Simulation summary

- PdSiSe₃ (space group C2/m), -2% [100] uniaxial strain: r2SCAN+rVV10 me* 0.38 m_e
- Cs₂KLa₃Te₃Se₃ (space group P1): DFT (PBEsol) (remark: doubtful) me* 0.52 m_e
- Cs₂SCl₄ (space group I4/mmm): r2SCAN+rVV10 me* 1.00 m_e
- LiTlI4 (space group I-4): r2SCAN+rVV10 me* 0.87 m_e
- SnGeSe4 (space group P-42c): DFT (PBEsol) me* 0.11 m_e
- Cu4C4N4Se3S (space group Cm): DFT (PBEsol) (remark: doubtful) me* 0.48 m_e
- Tl₂TeO₄ (space group I4/mmm): DFT-LDA me* 0.54 m_e
- ordered KInSi₀.₅Ge₁.₅O₆ (space group P1): DFT (PBEsol) me* 0.35 m_e
- BaAgMgCl₆ (space group C2): r2SCAN+rVV10 me* 12.00 m_e
- Pb₃Hg₃SeTe₅ (space group Cm): DFT (PBEsol) me* 0.25 m_e
- Rb₂Li₂ZrTe₄ (space group C222): DFT (PBEsol) me* 0.95 m_e
- Sr₃ZnSb₂O₉ (space group P3̄m1): r2SCAN meta-GGA me* 0.23 m_e
- MgHfO₃ (space group P4mm): WC me* 0.40 m_e
- Li₂CdSnS₄ (space group I4̄2m): PBEsol+D3(BJ) me* 0.24 m_e
- YBiO4 (space group C2/c): r2SCAN meta-GGA me* 0.36 m_e
- Tl₃BiPu₂Se₆ (space group C2/m): r2SCAN+rVV10 me* 10.00 m_e
- CoC4N2H4Br2 (space group Cmmm): HSE06 hybrid DFT me* 0.95 m_e
- CdHgBe4S6 (space group P3m1): DFT-LDA me* 0.33 m_e
- La₄N₂Se₂S (space group C2/m): r2SCAN meta-GGA me* 0.98 m_e
- Sr₃Cu₃(PO₄)₄ (space group P2₁/c): r2SCAN meta-GGA me* 22.00 m_e
- BaAc2MnS5 (space group I4/mcm): r2SCAN+rVV10 me* 0.54 m_e
- Y₃AlSb₄ (space group R3m): r2SCAN meta-GGA me* 0.14 m_e
- CuAg₃Zn₂Si₂S₈ (space group C2): DFT (PBEsol) me* 0.19 m_e
- RbCuF₆ (space group R3̄): PBEsol+U (remark: doubtful) me* 4.54 m_e
- vacancy-ordered double perovskite Rb₂SeBr₆ (space group Fm3̄m), 4 GPa: r2SCAN meta-GGA me* 0.28 m_e
- Ba₂AgSbO₆ (space group I4/m), -2.4% [001] uniaxial strain: DFT (PBEsol) me* 1.97 m_e
- Pb2Cd2S3Te (space group Pm): r2SCAN meta-GGA me* 0.30 m_e
- BePb₄SSe₄ (space group R3m): HSE06 hybrid DFT me* 0.73 m_e
- Ra₂CeReO₆ (space group Fm3̄m): r2SCAN+U me* 5.90 m_e
- La2Co2O3Se2 (space group I4/mmm): r2SCAN meta-GGA me* 8.50 m_e
- ordered Mg₀.₂₅Hg₀.₇₅Te (space group P4̄3m): r2SCAN+rVV10 me* 0.05 m_e
- C₁₂H₁₆Br₂MnN₈ (space group C2/c): r2SCAN+rVV10 me* 4.80 m_e